Computed values

Crystal & Space group & Case & Theory & Remark & Result \\
\hline
monoclinic CaO$_8$V$_4$ & C2/m, no. 12 & - & r²SCAN+U & - & DOS at the Fermi level 0.22 per eV per atom \\
tetragonal EuGeLi$_2$Se$_4$ & I$\bar{4}$2m, no. 121 & temperature: 300 & DFT-HSE06 & - & four-phonon scattering fraction for heat-carrying phonons at 300 K (BTE, HSE06) 10.5 %; phonon mean free path at 50% cumulative lattice thermal conductivity at 300 K (BTE, HSE06) 14.5 nm \\
orthorhombic CaOSeZn & Cmc2$_1$, no. 36 & - & DFT-HSE06 & - & calculated band gap E$_g$ 3.2 eV \\
monoclinic Cl$_2$I$_2$In$_2$Pb & C2/m, no. 12 & - & r²SCAN + SOC & - & energy separation of the spin-split valence bands 0.00 meV; valence-band spin-splitting strength α$_v$ 0.00 eV Å; SOC-induced conduction-band spin splitting 0.00 meV; conduction-band spin-splitting coefficient α 0.00 eV Å \\
rhombohedral CrV$_{12}$ & R$\bar{3}$m, no. 166 & - & DFT-r2SCAN & - & average Bader volume per V atom 13.5 Å3; average Bader volume per Cr atom 15.2 Å3 \\
tetragonal F$_6$Ni$_2$Zn & P4$_2$/mnm, no. 136 & - & r²SCAN+U and HSE06 & - & high-frequency dielectric constant 2.40; ionic part of the relative permittivity 3.18; optical refractive index 1.55; Δn 0.035; below-bandgap Fresnel reflectance 0.046; α$_e$ 7.70 Å³ per formula unit \\
Ga2Te5 & Cc & - & r²SCAN+rVV10 & - & electron effective mass along the a axis 0.16 m_0; electron effective mass m$_e$* along the b direction 1.1 m_0; electron effective mass m$_e$* along the c direction 1.3 m_0 \\
orthorhombic AgNa$_2$Sb & Cmcm, no. 63 & electrons in the conduction band & HSE06 + SOC & - & thermoelectric power at 900 K and a carrier density of 1e+18 cm⁻³ -596 μV/K; thermoelectric power at 900 K and a carrier density of 1e+19 cm⁻³ -420 μV/K; thermoelectric power at 900 K and a carrier density of 1e+20 cm⁻³ -228 μV/K; thermoelectric power at 900 K and a carrier density of 1e+21 cm⁻³ -82 μV/K \\
trigonal Ga$_5$KP$_6$Sn & P3m1, no. 156 & - & DFT-HSE06 & - & calculated band gap E$_g$ 0.9 eV \\
trigonal GaInN$_3$Sc & P3m1, no. 156 & - & QSGW & - & calculated band gap E$_g$ 3.1 eV \\
Cu2MgSiSe2S2 & C2 & - & DFT-r2SCAN & - & electronic part of the relative permittivity at the r²SCAN level 6.59 \\
CdZn4S2Se3 & R3m & - & PET-OMat-S (machine-learned potential) & - & volume per atom 23 Å3/atom \\
CdI2-type hafnium ditelluride & - & - & r²SCAN+rVV10 & without LO-TO splitting & top zone-centre optical mode 181 cm^-1 \\
MoNiP & P-62m & (10-10) surface, ending in Mo over P & DFT-r2SCAN & - & average surface stress (f$_{xx}$ + f$_{yy}$)/2 (positive in tension) 3.4 N/m \\
monoclinic LaMoO$_4$ & C2/c, no. 15 & - & r²SCAN+U & - & electron m* at 16° relative to the a–b plane normal 0.90 m_0; electron effective mass m$_e$* along the b direction 1.4 m_0; electron effective mass in a direction tilted 16 degrees from the a axis 2.3 m_0 \\
rhombohedral F$_6$ScW & R$\bar{3}$, no. 148 & at 300 kelvin & r²SCAN+U & - & κ$_L$,a 3.7 W/mK; lattice thermal conductivity along the b axis 3.7 W/mK; c-axis lattice thermal conductivity 5.2 W/mK \\